Computed values

Compound & Space group & observed & Functional & Remark & Result \\
\hline
BaPr$_{2}$NiO$_{5}$ & #71 & - & HSE & - & electronic permittivity 4.25; refractive index 2.06; birefringence 0.047; reflectance below the gap 0.120; electronic polarisability 16.9 Å³ per formula unit \\
BaPtV$_{2}$O$_{8}$ & #12 & - & HSE & - & electronic permittivity 4.16; refractive index 2.04; birefringence 0.184; reflectance below the gap 0.117; electronic polarisability 22.3 Å³ per formula unit \\
Cs2Mn3Te4 & Ibam & - & r2SCAN+rVV10 and HSE06 & - & electronic permittivity 5.13; ionic permittivity 2.73; refractive index 2.27; birefringence 0.131; reflectance below the gap 0.150; electronic polarisability 43.2 Å³ per formula unit \\
Fe(N$_{2}$H$_{5}$)$_{2}$(SO$_{4}$)$_{2}$ & #2 & - & r2SCAN+U+rVV10 and HSE06 & - & electronic permittivity 2.55; ionic permittivity 3.40; refractive index 1.60; birefringence 0.030; reflectance below the gap 0.053; electronic polarisability 17.4 Å³ per formula unit \\
Sc(C$_{2}$H$_{3}$O$_{3}$N$_{2}$)(OH)F & #2 & - & HSE & - & electronic permittivity 1.99; lowest optical vibration at Γ 19 cm⁻¹; highest vibration at Γ, with the longitudinal shift 3763 cm⁻¹ \\
titanite-type CaGe$_{2}$O$_{5}$ & #15 & - & r2SCANh & - & electronic permittivity 3.39; lowest optical vibration at Γ 85 cm⁻¹; highest vibration at Γ, with the longitudinal shift 896 cm⁻¹ \\
InGaCrF$_{6}$ & #5 & - & r2SCAN+U and HSE06 & - & electronic permittivity 2.46; ionic permittivity 8.01; refractive index 1.57; birefringence 0.013; reflectance below the gap 0.049; electronic polarisability 11.7 Å³ per formula unit \\
CaScTaNbO$_{3}$N$_{3}$ & #146 & - & HSE & - & electronic permittivity 6.63; lowest optical vibration at Γ 69 cm⁻¹; highest vibration at Γ, with the longitudinal shift 973 cm⁻¹ \\
Sr$_{4}$Se$_{3}$S & #166 & - & HSE & - & electronic permittivity 4.54; refractive index 2.13; birefringence 0.003; reflectance below the gap 0.131; electronic polarisability 30.6 Å³ per formula unit \\
InGeS$_{3}$ & #162 & - & HSE & - & electronic permittivity 6.26; refractive index 2.50; birefringence 0.510; reflectance below the gap 0.184; electronic polarisability 17.1 Å³ per formula unit \\
SrGeO$_{3}$ & #2 & - & r²SCAN & - & electronic permittivity 3.01; ionic permittivity 5.99; refractive index 1.73; birefringence 0.018; reflectance below the gap 0.072; electronic polarisability 7.21 Å³ per formula unit \\
tetragonal AgO & - & - & r²SCAN & - & electronic permittivity 17.7; ionic permittivity 3.97; refractive index 4.21; birefringence 1.394; reflectance below the gap 0.379; electronic polarisability 5.44 Å³ per formula unit \\
brannerite-type CdV$_{2}$O$_{6}$ & #12 & - & HSE & - & electronic permittivity 4.87; refractive index 2.21; birefringence 0.265; reflectance below the gap 0.142; electronic polarisability 14.4 Å³ per formula unit \\
ZnMn$_{2}$O$_{4}$ & #88 & ZnMn2O4 (hetaerolite, I41/amd): refractive index 2.14 (at 589 nm, along c) & r2SCAN+U and HSE06 & - & electronic permittivity 4.71; ionic permittivity 6.12; refractive index 2.17; birefringence 0.187; reflectance below the gap 0.136; electronic polarisability 9.90 Å³ per formula unit \\
trechmannite (AgAsS$_{2}$) & - & refractive index 2.6 (trechmannite, at 671 nm, lithium light), size of the birefringence 0.05 (trechmannite, at 589 nm) & r²SCAN & - & electronic permittivity 7.74; ionic permittivity 3.77; refractive index 2.78; birefringence 0.466; reflectance below the gap 0.222; electronic polarisability 14.6 Å³ per formula unit \\
Hf$_{2}$TeO$_{6}$ & #14 & - & r²SCAN & - & electronic permittivity 4.78 \\
Tl$_{2}$SeO$_{4}$ & #62 & refractive index 1.959 (orthorhombic, at 589 nm, middle principal value) & HSE & - & electronic permittivity 3.60; refractive index 1.90; birefringence 0.035; reflectance below the gap 0.096; electronic polarisability 14.7 Å³ per formula unit \\
Sr$_{3}$MgTa$_{2}$O$_{9}$ & #164 & - & HSE & - & electronic permittivity 3.84; refractive index 1.96; birefringence 0.021; reflectance below the gap 0.105; electronic polarisability 22.4 Å³ per formula unit \\
elpasolite Cs$_{2}$KCrF$_{6}$ & - & - & HSE & - & electronic permittivity 2.25; refractive index 1.50; birefringence 0.000; reflectance below the gap 0.040; electronic polarisability 12.7 Å³ per formula unit \\
V$_{2}$Fe$_{3}$Ge$_{2}$ & #160 & - & HSE & - & electronic permittivity 27.1; refractive index 5.21; birefringence 0.174; reflectance below the gap 0.459; electronic polarisability 18.5 Å³ per formula unit \\
GeOF2 & Pnna & - & HSE & - & electronic permittivity 2.16; refractive index 1.47; birefringence 0.063; reflectance below the gap 0.036; electronic polarisability 3.77 Å³ per formula unit \\
Sr$_{3}$GeSe$_{4}$ & #31 & - & r2SCAN and r2SCAN+rVV10 & - & electronic permittivity 5.82; ionic permittivity 30.6; refractive index 2.41; birefringence 0.100; reflectance below the gap 0.171; electronic polarisability 34.6 Å³ per formula unit \\
MnGaAlSe$_{4}$ & #82 & - & r2SCAN+rVV10 and HSE06 & - & electronic permittivity 5.75; ionic permittivity 2.57; refractive index 2.40; birefringence 0.027; reflectance below the gap 0.169; electronic polarisability 25.3 Å³ per formula unit \\
Rb2PtTe2 & Immm & - & r2SCAN and r2SCAN+rVV10 & - & electronic permittivity 6.17; ionic permittivity 2.72; refractive index 2.48; birefringence 1.060; reflectance below the gap 0.181; electronic polarisability 25.9 Å³ per formula unit \\
SrZrV2O8 & C2/m & - & HSE & - & electronic permittivity 3.47; refractive index 1.86; birefringence 0.082; reflectance below the gap 0.091; electronic polarisability 20.0 Å³ per formula unit \\
Mn2GaCr3S8 & R-3m & - & HSE & - & electronic permittivity 7.18; refractive index 2.68; birefringence 0.053; reflectance below the gap 0.208; electronic polarisability 41.9 Å³ per formula unit \\
BaAl$_{2}$Te$_{4}$ & #97 & - & r2SCAN and r2SCAN+rVV10 & - & electronic permittivity 6.24; ionic permittivity 3.56; refractive index 2.50; birefringence 0.240; reflectance below the gap 0.183; electronic polarisability 37.3 Å³ per formula unit \\
K$_{2}$NaInF$_{6}$ & #225 & - & r²SCAN & has imaginary modes & electronic permittivity 2.00; refractive index 1.41; birefringence 0.000; reflectance below the gap 0.029; electronic polarisability 9.28 Å³ per formula unit; highest polar longitudinal frequency 538 cm-1 \\
Li3TaO4 & Pmn21 & - & r²SCAN & - & electronic permittivity 2.98; ionic permittivity 3.15; refractive index 1.73; birefringence 0.057; reflectance below the gap 0.071; electronic polarisability 8.47 Å³ per formula unit \\
ordered Mg$_{0.5}$Zn$_{0.5}$S & #33 & - & B3LYP & - & electronic permittivity 4.33; lowest optical vibration at Γ 79 cm⁻¹; highest vibration at Γ, with the longitudinal shift 397 cm⁻¹ \\
Ba$_{2}$Sb$_{2}$O$_{2}$Se$_{3}$ & #12 & - & HSE & - & electronic permittivity 8.74; refractive index 2.96; birefringence 1.375; reflectance below the gap 0.245; electronic polarisability 39.8 Å³ per formula unit \\
rhombohedral LaFeO$_{3}$ & #167 & - & HSE & - & electronic permittivity 5.26; refractive index 2.29; birefringence 0.067; reflectance below the gap 0.154; electronic polarisability 8.52 Å³ per formula unit \\